DFT results

TlBa2PaO6 (thallium barium protactinium oxide) [P21/c]; DFT-HSE06; calculated min. direct gap 4.14 eV
LiLaTiO4 (lithium lanthanum titanium oxide) [P4/nmm]; DFT-HSE06; calculated min. direct gap 4.16 eV; D_calc 5.02 g/cm^3; energy relative to the most stable decomposition products 25 meV/atom